Crystal; Symmetry; Theory; Bulk modulus B_0 [GPa]
Ca3Ga2Si3O12; Ia-3d; r2SCAN; 164
LaCuMgTe3; P21/m; r2SCAN+rVV10; 47
Fe4Ge; I4/m; r2SCAN; 154
Ba6P2I3Br; C2/m; r2SCAN+rVV10; 30